Q: What does r2SCAN give for the F_O-Al_Sc associate in cubic scandium oxide in No. 206?
A: The (1+/0) thermodynamic transition level above the valence band edge is 4.46 eV and the (0/1-) thermodynamic transition level above the valence band edge is 4.56 eV.

Task: estimate the r²SCAN with HSE06 band edges result for Va_V in brannerite-type magnesium metavanadate.
Answer: (0/1-) thermodynamic transition level above the valence band edge 1.75 eV, (0/1-) thermodynamic transition level below the conduction band edge 2.41 eV, (1-/2-) thermodynamic transition level above the valence band edge 3.00 eV and (1-/2-) thermodynamic transition level below the conduction band edge 1.16 eV

Task: estimate the r²SCAN with HSE06 band edges result for B vacancy in beta-B2O3 in Cmc21.
Answer: (2+/1+) thermodynamic transition level above the valence band edge 0.89 eV, (2+/1+) thermodynamic transition level below the conduction band edge 9.74 eV, (1+/0) thermodynamic transition level above the valence band edge 1.55 eV, (1+/0) thermodynamic transition level below the conduction band edge 9.09 eV, (0/1-) thermodynamic transition level above the valence band edge 2.10 eV and (0/1-) thermodynamic transition level below the conduction band edge 8.54 eV

Q: What does r2SCAN give for holes trapped by the film itself in amorphous As2Se3 (mean over sites) (remark: the same calculation in HSE06 missed its lab check; a learned potential made the glass)?
A: The (2+/1+) thermodynamic transition level above the valence band edge is 0.23 eV, the (1+/0) thermodynamic transition level above the valence band edge is -0.02 eV and the (2+/0) thermodynamic transition level above the valence band edge is 0.11 eV.

Task: estimate the r²SCAN+rVV10 with HSE06 band edges result for H_i in cubic AuCa2Sb in No. 225.
Answer: (1+/1-) thermodynamic transition level above the valence band edge 0.12 eV and (1+/1-) thermodynamic transition level below the conduction band edge 0.23 eV

Task: estimate the HSE06 result for Hf_Nb in Nb28.57O71.43 glass (at.%) (mean over sites) (remark: this method failed its lab check; a learned potential made the glass; the carrier often lies away from the defect).
Answer: (1-/2-) thermodynamic transition level above the valence band edge 4.06 eV and (1-/2-) thermodynamic transition level below the conduction band edge 0.25 eV

Q: What does DD-RSH-CAM give for interstitial Sn in spinel Sn3N4 in Fd-3m (remark: further charges may be stable)?
A: The (1+/0) thermodynamic transition level above the valence band edge is 1.66 eV and the (1+/0) thermodynamic transition level below the conduction band edge is 0.00 eV.

Task: estimate the DD-RSH-CAM result for O vacancy in Zn2WO4 in C2/c.
Answer: (2+/1+) thermodynamic transition level above the valence band edge 0.19 eV, (2+/1+) thermodynamic transition level below the conduction band edge 1.93 eV, (1-/2-) thermodynamic transition level above the valence band edge 1.40 eV and (1-/2-) thermodynamic transition level below the conduction band edge 0.72 eV